r²SCAN gives NbPtTa in Fmm2, no. 42 a Ta 5d PDOS per atom integrated over occupied states of 4.0, a barycentre of the filled part of the Ta 5d band referenced to the Fermi energy of -2.19 eV, a Nb 4d PDOS per atom integrated over occupied states of 4.2, a barycentre of the filled part of the Nb 4d band referenced to the Fermi energy of -2.06 eV, a Pt 5d PDOS per atom integrated over occupied states of 8.8 and a barycentre of the filled part of the Pt 5d band referenced to the Fermi energy of -4.00 eV. r²SCAN gives the Mössbauer signal from 121Sb nuclei in Mn3O24P6Sb2V in R3, no. 146 an average isomer shift relative to InSb of -7.02 mm/s. r²SCAN+rVV10 predicts that amorphous B70P30 oxide (remark: a learned potential made the glass) has a harmonic cV at 100 K of 0.282 kJ/(kg K), a harmonic cV at 150 K of 0.433 kJ/(kg K), a harmonic cV at 200 K of 0.573 kJ/(kg K), a harmonic cV at 250 K of 0.697 kJ/(kg K), a harmonic cV at 300 K of 0.805 kJ/(kg K) and a harmonic cV at 400 K of 0.981 kJ/(kg K). r²SCAN+rVV10 gives melt-quenched amorphous Al0.4Si0.3Y0.3O1.65 (remark: a learned potential made the glass) a density ρ of 3.64 g/cm³. M06-SX predicts that S2Se2SnZn2 in C2, no. 5 has a calculated Eg of 2.63 eV. PET-OMat-S (machine-learned potential) predicts that AgHf4In3 in I4/mmm, no. 139 has a lowest optical phonon frequency at Γ (imaginary shown as negative) of 75.27 cm^-1. MACE-MPA-0 (machine-learned potential) predicts that Al4CuGe2La in R-3m, no. 166 has an elastic constant C44 of 36.19 GPa, a ν_VRH of 0.301, a polycrystalline longitudinal elastic wave velocity vl of 5.246 km/s, a polycrystalline shear wave velocity of 2.797 km/s and an elastic Debye temperature θD of 341.7 K. r²SCAN predicts that AuCu4Mg in F-43m, no. 216 has a reflectance at 450 nm of 60 %, a reflectance at 550 nm of 65 %, a reflectance at 633 nm of 74 % and a reflectance at 650 nm of 76 %. PET-OMat-S (machine-learned potential) gives GeMg2SiY in Cmme, no. 67 (superlattice, 2/2 stacking) a polycrystalline shear modulus in the Voigt-Reuss-Hill approximation of 24.36 GPa, a Young's modulus E in the Hill approximation of 64.73 GPa, a ν_VRH of 0.329, a polycrystalline longitudinal elastic wave velocity vl of 5.003 km/s, a polycrystalline shear wave velocity of 2.529 km/s and an elastic Debye temperature θD of 307.1 K. r²SCAN with hybrid band edges predicts that lanthanum scandate/4H-SiC (remark: a learned potential made the glass; this method failed a lab check: barrier for electrons) has a conduction band offset (barrier for electrons) of 0.0300 eV. GGA-PBEsol predicts that Pb2MgS3 in P-3m1 has a lowest optical phonon frequency at Γ (imaginary shown as negative) of 49.58 cm^-1. r²SCAN+rVV10 predicts that Fm-3m zirconium nitride (100) on top of Fm-3m niobium carbide (100) has a work of separation per unit area of 3.62 J/m2, a minimum interfacial distance of 2.24 Å and a CPD of -1.63 eV. r²SCAN predicts that Ba2F2O2 in C2/m, no. 12 has a conduction-band effective mass of 0.92 mₑ. r²SCAN+rVV10 predicts that C6H5N3 in P21/m, no. 11 has a C 2p PDOS per atom integrated over occupied states of 2.6, a carbon 2p band centre (filled states only, valence band top at zero) of -5.07 eV, a H 1s PDOS per atom integrated over occupied states of 0.6, a hydrogen 1s band centre (filled states only, valence band top at zero) of -7.17 eV, a N 2p PDOS per atom integrated over occupied states of 3.7 and a nitrogen 2p band centre (filled states only, valence band top at zero) of -4.52 eV. r²SCAN predicts that AgBa4Bi3O12 in Im-3m, no. 229 has a bulk modulus of 116 GPa. r²SCAN+rVV10 gives CaLa2SrTe4 in P2/m, no. 10 a bulk resistivity times mean free path along the axis where the product is largest of 31.5 ×10⁻¹⁶ Ω m².